First-principles data

Crystal; Symmetry; System; Functional; Remark; Result
KZnP(11-20) slab; No. 194; slab thickness = 6.1 Å; r²SCAN+rVV10; -; surface electron affinity (EA) 2.73 eV
YTi₂O₅(111) slab; No. 59; top layer O, then O, O and TiO, from the bulk band edges; HSE; -; surface electron affinity (EA) 2.59 eV
SnSeTe; C2/m; (110) surface, 3.8 Å film; TM; -; surface electron affinity (EA) 4.53 eV
Sn2TeSe3; Pm; (20-1) surface, ending in Se over Sn and Se, from the bulk band edges; r²SCAN+rVV10; -; surface electron affinity (EA) 5.56 eV
BiTa₃O₉(10-2) slab; No. 11; top layer 2 O, then 2 O and O, from the bulk band edges; HSE; -; surface electron affinity (EA) 4.21 eV
LiCaSb(001) slab; No. 62; top layer Li, then Sb, from the bulk band edges; HSE; -; surface electron affinity (EA) 1.63 eV
SbTeCl; -; neutral Te_Cl center in a sheet, cell size N_atoms = 36; HSE06+D3(BJ); doubtful; electron affinity (EA) 5.22 eV
CaMgGe(100) slab; No. 129; slab thickness = 13.1 Å; HSE; -; surface electron affinity (EA) 2.98 eV
CdZn₂SSe₂(100) slab; No. 119; slab thickness = 10.0 Å; GGA-PBEsol; -; surface electron affinity (EA) 4.10 eV
BaSi(PO₄)₂(001) slab; No. 12; top layer a half layer of Ba, then O, from the bulk band edges; HSE; -; surface electron affinity (EA) -2.67 eV
BiNiO₃(112) slab; No. 2; top layer O, then O and 2 O, from the bulk band edges; r²SCAN+U; -; surface electron affinity (EA) 5.50 eV
Gd₂Si₂O₇(010) slab; No. 14; slab thickness = 11.0 Å; HSE; -; surface electron affinity (EA) 1.70 eV
Ruddlesden-Popper Sr₃Fe₂O₆(101) slab; No. 139; top layer FeO, then O, from the bulk band edges; HSE; -; surface electron affinity (EA) 2.04 eV
C₄H₃KN₂O₄(001) slab; No. 15; top layer H, then CO, from the bulk band edges; HSE; -; surface electron affinity (EA) 2.50 eV
LaInPO; R-3m; (0001) surface, ending in O over La, from the bulk band edges; r²SCAN; -; surface electron affinity (EA) 1.57 eV
Cs3U2O6(PO4); C2/c; (111) surface, ending in O over 0.5 Cs (out of CsO) and O, from the bulk band edges; r²SCAN; -; surface electron affinity (EA) 3.13 eV
Ca₂RhNbO₆(010) slab; No. 14; top layer a half layer of O, then a half layer of O, Ca, O, RhNb, O, Ca, 2 O, 2 O and Ca, from the bulk band edges; HSE; -; surface electron affinity (EA) 4.34 eV
CuP₁₅(001) slab; No. 2; top layer P, then 2 P, from the bulk band edges; r²SCAN+rVV10; -; surface electron affinity (EA) 4.05 eV
BaSr3Ti4O12; I4mm; (110) surface, ending in half a plane of O over Sr2Ti2O2, from the bulk band edges; HSE; -; surface electron affinity (EA) 3.75 eV
Ag2Cr2GeS6; C2/m; (13-1) surface, ending in 3 S over Ag2Cr2Ge, from the bulk band edges; HSE; -; surface electron affinity (EA) 4.23 eV
Sr₂ZnF₆(010) slab; No. 64; top layer F, then Zn, from the bulk band edges; r²SCAN; -; surface electron affinity (EA) 1.53 eV
Ca₅VO₆(10-1) slab; No. 12; top layer Ca₅VO₆, then Ca₅VO₆, from the bulk band edges; HSE; -; surface electron affinity (EA) -0.58 eV
Be2HgZnTe4; P3m1; (11-20) surface, 10.4 Å film; GGA-PBEsol; -; surface electron affinity (EA) 3.60 eV
BaAg₄Te₃(102) slab; No. 123; top layer Ag, then AgTe, from the bulk band edges; r²SCAN+rVV10; -; surface electron affinity (EA) 4.00 eV